Simulation summary

Formula & Space group & Method & Remark & Result \\
\hline
amorphous Si₀.₆₄B₀.₃₆O₀.₅N₀.₈₈ & - & r²SCAN+rVV10 & a learned potential made the glass & ion-clamped dielectric constant 3.22; relative permittivity εr (static) 6.02 \\
NiTi₂NbN₅ & C2/m & r2SCAN & - & energy of the lowest non-ferromagnetic order relative to the ferromagnetic state -21 meV per magnetic atom \\
FeTe₂O₅Br & P2₁/c & PBE & in its own antiferromagnetic order & net magnetic moment μ 0.0 Bohr magnetons per atom \\
RbTlIn₂Br₈ & I4̄ & r²SCAN+rVV10 & - & effective mass of electrons 0.98 m₀ \\